formula, space group, case, functional, remark, result, experimental value
SbSBr, Pnma, -, r²SCAN+rVV10, -, shear elastic modulus 13.2 GPa; Young's modulus (Y) 33.4 GPa; Poisson's ratio σ 0.27; mass density 4.83 g/cm³; incompressibility K 22.7 GPa; AU 0.86, "density 4.94 g/cm³ (298 K, X-ray)"
MnRuO3(SO4), P-1, -, r²SCAN+U+rVV10, -, largest site-resolved magnetic moment 3.36 Bohr magnetons; magnetization 0.00 T, -
Ba2MnZn2P2O2, I4/mmm, on the lattice of Ba2MnZn2As2O2, DFT-r2SCAN, -, avg. NN distance rNN 2.441 Å; average distance from the P site to its 4 nearest neighbors 2.517 Å, -
triclinic Li2C2N8·2H2O, No. 2, -, r²SCAN+rVV10, -, volume per atom 10 Å³ per atom, -
Ba2Zr2Si3O12, P213, -, DFT-r2SCAN, -, electronic dielectric permittivity εel (r2SCAN meta-GGA) 3.27, -
cubic K2LiTlCl6, No. 225, -, PET-OMat-S (machine-learned potential), -, volume per atom 28 Å³ per atom, -
a-O0.6Zn0.2Sn0.2, -, N dopant on an O site, DFT-HSE06, this method missed its lab check; a learned potential made the glass; often inside a band, "standard deviation over sites of the vertical charge transition level above the VBM, charge 0 to -1 0.26 eV", -
cubic C(100) covered by V3Sb(100), -, -, r²SCAN+rVV10, this method failed a lab check: work of separation, interfacial work of separation 5.04 J m-2, -
monoclinic MgZnS2, No. 8, -, DFT-r2SCAN, -, ν of the strongest IR band 264 cm^-1; IR intensity of the most intense mode 232 km/mol; total infrared intensity 1330 km/mol; highest infrared-active longitudinal optical mode frequency 418 cm^-1, -
rhombohedral Li3Mg5PbSb3, No. 160, -, DFT-HSE06, -, theoretical smallest direct gap 1.33 eV; theoretical band gap with SOC 0.23 eV; theoretical smallest same-k valence-to-conduction gap with SOC 0.87 eV, -
trigonal Hf2SnS5Se, No. 156, +1.5% biaxial strain in the (0001) plane, r²SCAN+D3(BJ), -, volume per atom 23 Å³ per atom, -
orthorhombic Sr2InGaS5, No. 36, electrons as charge carriers, r²SCAN with spin–orbit coupling, -, 900 K Seebeck coefficient when doped to 1e+18 carriers per cubic centimeter -610 μV/K; 900 K Seebeck coefficient when doped to 1e+19 carriers per cubic centimeter -413 μV/K; 900 K Seebeck coefficient when doped to 1e+20 carriers per cubic centimeter -226 μV/K; 900 K Seebeck coefficient when doped to 1e+21 carriers per cubic centimeter -86 μV/K, -